First-principles data

Crystal, Symmetry, Theory, Volume of the unit cell [Å³], Number of atoms in the cell
fcc Ir, Fm-3m, GGA-PBEsol, 56.22, 4